DFT results

Q: What does r²SCAN+rVV10 give for RhTa2Se6 (space group C2/m, No. 12)?
A: The imaginary part of the dielectric constant due to interband transitions at 0.5 eV is 20, the imaginary part of the dielectric constant due to interband transitions at 0.75 eV is 6.2, the imaginary part of the dielectric constant due to interband transitions at 1 eV is 5.8, the imaginary part of the dielectric constant due to interband transitions at 1.25 eV is 5.1, the imaginary part of the dielectric constant due to interband transitions at 1.5 eV is 4.3 and the imaginary part of the dielectric constant due to interband transitions at 2 eV is 5.9.

Task: estimate the r²SCAN+U result for PuMgBa2O6 (space group Fm-3m, No. 225).
Answer: energy above the convex hull 0.0 meV atom⁻¹ and crystallographic density Dx 7.30 g/cm^3

Task: estimate the HISS result for Pt4Fe2WMo (space group P4/mmm, No. 123) (1/1 superlattice).
Answer: density of states within about 0.4 eV of the Fermi energy 0.309 states/eV per atom, DOS spin polarization near EF -9.83 % and largest atomic spin magnetic moment 3.432 μ_B

Task: estimate the r²SCAN+U result for Mn3Al2Si3O12 (space group Ia-3d).
Answer: phonon contribution to the Helmholtz free energy (T = 50 K) 86 meV atom⁻¹, phonon contribution to the Helmholtz free energy (T = 100 K) 85 meV atom⁻¹, phonon contribution to the Helmholtz free energy (T = 200 K) 79 meV atom⁻¹, phonon contribution to the Helmholtz free energy (T = 298 K) 67 meV atom⁻¹, phonon contribution to the Helmholtz free energy (T = 600 K) -2 meV atom⁻¹ and phonon contribution to the Helmholtz free energy (T = 1000 K) -146 meV atom⁻¹

Q: What does HSE06 give for Mo2InCuO8 (space group P-1, No. 2)?
A: The computed Eg is 2.63 eV.

Task: estimate the r²SCAN+rVV10 result for AgYCaSe3 (space group P21/m, No. 11).
Answer: highest phonon frequency ω_max 239 1/cm, maximum longitudinal phonon frequency at the Gamma point 239 1/cm, centroid of the phonon DOS 131 1/cm, Debye temperature from the mean phonon frequency 252 K, width of the largest phonon bandgap 0 1/cm and phonon zero-point energy EZP 24.4 meV atom⁻¹

Task: estimate the r2SCAN result for ZnCdSr2O2S2 (space group P3m1, No. 156) (at a temperature of 300 K).
Answer: 50% quantile of the κL-weighted phonon frequency distribution for a 100 nm grain size 73 1/cm and 90% quantile of the κL-weighted phonon frequency distribution for a 100 nm grain size 179 1/cm

Task: estimate the r²SCAN+rVV10 result for TiY3Rb3Se8 (space group R-3m, No. 166).
Answer: shortest Ti–Se bond length 2.63 Å, shortest Y–Se bond length 2.84 Å and shortest Rb–Se bond length 3.38 Å